First-principles data

C22H24O4S2 in P-1 by r2SCAN+rVV10 => V_zz at the S nucleus -27.2 ×10²¹ V/m², asymmetry parameter η of the S EFG tensor 0.61, magnitude of the S quadrupole coupling constant 45.6 MHz, highest NQR transition frequency for S 24.2 MHz
ordered Mg0.75Zn0.25O in I4/mmm by DFT-r2SCAN => theoretical density 4.46 g/cm³, decomposition energy ΔE_d (compound minus competing phases) 22 meV per atom, cohesion energy 4.86 eV atom⁻¹
TiNbRu3Al in Amm2 by DFT-r2SCAN => near-Fermi-level density of states (DOS, window half-width ≈ 0.2 eV) 0.171 states/eV per atom
CsSb2F7 in C2/c by DFT-r2SCAN => low-frequency dielectric constant 8.1
ordered Cd0.5Zn0.5Se in P-4m2, neutral v_{Zn} center, Zn-rich by r2SCAN+rVV10 => formation energy of the unrelaxed defect 3.96 eV, ΔM_tot 0.0 μ_B
Th5BS4 in I4/m by DFT-r2SCAN => enthalpy of formation -1.74 eV atom⁻¹
BaAl2Ti2O8 in P-3 by DFT-r2SCAN => ratio of bulk modulus to shear modulus 2.67, longitudinal sound velocity v_L 5.98 km/s, v_t 2.99 km/s, Debye velocity 3.35 km/s, Debye temperature 393 K, κ_ph,min 1.0 W m⁻¹ K⁻¹
Zn5Mn4O9 in Cmc2_1, partner: Pt(111), face: (1 0 0) by DFT-r2SCAN => r2SCAN work of adhesion to Pt(111) 1.88 J/m2
La4AsNSe2 in P2/m by r2SCAN+rVV10 => resistivity–mean free path product along the worst axis 30.4 ×10⁻¹⁶ Ω m²
SrLaSbTe in R3m, C_{Sb} center, at the chemical potential limit most favorable to the defect by r2SCAN+rVV10 with HSE06 band edges (remark: further charges may be stable) => defect formation energy E^f for a mid-gap Fermi level 1.93 eV
2H-WSe2, Lu_{W} center, 1 in every 8 substituted by r2SCAN-L (remark: doubtful: it includes the strain energy of another functional's geometry) => energy of substitution -0.43 eV
Tl2BaMo2O8 in R-3m by DFT-r2SCAN => ratio of bulk modulus to shear modulus 5.26, longitudinal sound velocity v_L 2.93 km/s, v_t 1.14 km/s, Debye velocity 1.29 km/s, Debye temperature 147 K, κ_ph,min 0.42 W m⁻¹ K⁻¹
ordered Mg0.75Zn0.25Se in P-43m, v_{Se} center by r2SCAN+rVV10 with HSE06 band edges (remark: further charges may be stable) => ε(+2/0) − E_v 1.77 eV, E_c − ε(+2/0) 1.48 eV, ε(0/-1) − E_v 3.17 eV, E_c − ε(0/-1) 0.07 eV
Bi3TaO7 in P-1 by r2SCAN+rVV10 => bulk modulus B 55 GPa
Nb3AlC in Cmcm by DFT-r2SCAN => 4d-projected electron count per Nb site in the occupied bands 4.1, band center ε_4d − E_F of occupied Nb states -2.55 eV, 3p-projected electron count per Al site in the occupied bands 2.2, band center ε_3p − E_F of occupied Al states -2.58 eV, 2p-projected electron count per C site in the occupied bands 3.2, band center ε_2p − E_F of occupied C states -4.26 eV
SrZr4(AsO4)6 in R-3, v_{Sr} center by r2SCAN with HSE06 band edges => zero-phonon line for electron capture in charge state -1 4.67 eV, Franck–Condon shift for electron capture at charge -1 1.65 eV, average vibrational quantum for electron capture by a centre of charge -1 63 meV, S (Huang–Rhys, lower bound) for e⁻ capture at q = -1 26.1, classical barrier height E_b for radiationless electron capture at defect charge -1 1.39 eV, PL band maximum ħω_max for radiative capture of a CBM electron in charge state -1 3.03 eV